First-principles data

Within r2SCAN meta-GGA, ScHf2Ru4Al (space group R-3m) is found to have an E_hull of 18 meV per atom, a cohesive energy (E_coh) of 6.46 eV/atom, an electronic DOS g(EF) of 0.47 per eV per atom, a band-structure Sommerfeld coefficient γ_band of 8.80 mJ/(mol K²), a density of 10.95 g cm⁻³ and an energy of formation including the spin-orbit interaction of -0.776 eV/atom. Sr3Pt4In4 (space group Immm) was studied in r2SCAN meta-GGA, where its E_hull equals 0.0 meV per atom, its cohesive energy (E_coh) equals 4.28 eV/atom, its electronic DOS g(EF) equals 0.43 per eV per atom, its band-structure Sommerfeld coefficient γ_band equals 11.1 mJ/(mol K²), its density equals 9.59 g cm⁻³ and its energy of formation including the spin-orbit interaction equals -0.819 eV/atom. Within PBEsol+DMFT, orthorhombic La2CoNi5Cu4 (space group Cmmm) is found to have an electronic specific-heat coefficient γ of 48.29 mJ/(mol K²). tetragonal Fe5Co3 (space group I4/mmm) was studied in r2SCAN meta-GGA, where its E_hull equals 2 meV per atom, its cohesive energy (E_coh) equals 4.87 eV/atom, its electronic DOS g(EF) equals 0.23 per eV per atom, its band-structure Sommerfeld coefficient γ_band equals 4.32 mJ/(mol K²) and its density equals 8.31 g cm⁻³. tetragonal Hf3Mo2Ag (space group P4/mmm) was studied in r2SCAN meta-GGA, where its E_hull equals 87 meV per atom, its cohesive energy (E_coh) equals 5.58 eV/atom, its electronic DOS g(EF) equals 0.82 per eV per atom, its band-structure Sommerfeld coefficient γ_band equals 11.58 mJ/(mol K²), its density equals 12.35 g cm⁻³ and its energy of formation including the spin-orbit interaction equals -0.050 eV/atom. Hf4SnC2S (space group P-6m2) was studied in r2SCAN meta-GGA, where its E_hull equals 0.0 meV per atom, its cohesive energy (E_coh) equals 7.02 eV/atom, its electronic DOS g(EF) equals 0.33 per eV per atom, its band-structure Sommerfeld coefficient γ_band equals 6.32 mJ/(mol K²), its density equals 11.47 g cm⁻³ and its energy of formation including the spin-orbit interaction equals -1.161 eV/atom. trigonal ZnPtSbO6 (space group P-31c) was studied in r2SCAN meta-GGA, where its entropy of lattice vibrations at 50 K equals 11.7 J/(mol K), its entropy of lattice vibrations at 100 K equals 43.2 J/(mol K), its entropy of lattice vibrations at 200 K equals 110.7 J/(mol K), its entropy of lattice vibrations at 298 K equals 171.0 J/(mol K), its entropy of lattice vibrations at 600 K equals 303.3 J/(mol K) and its entropy of lattice vibrations at 1000 K equals 412.2 J/(mol K). Within r2SCAN meta-GGA, monoclinic Au8In3Ge2 (space group C2/m) is found to have an E_hull of 86 meV per atom, a cohesive energy (E_coh) of 3.30 eV/atom, an electronic DOS g(EF) of 0.28 per eV per atom, a band-structure Sommerfeld coefficient γ_band of 8.7 mJ/(mol K²), a density of 12.83 g cm⁻³ and an energy of formation including the spin-orbit interaction of -0.045 eV/atom.